{"compound": "tetragonal Ta₃Pt₄", "space_group": "I4/mmm", "method": "r²SCAN", "cell volume [Å³]": 230.3, "number of atoms in the cell": 14}
{"compound": "monoclinic Cu₂Ti₂GeO₈", "space_group": "C2/m", "method": "r2SCAN+U", "unit cell volume [Å³]": 280.5, "number of formula units Z": 2, "volume per atom [Å³]": 10.79}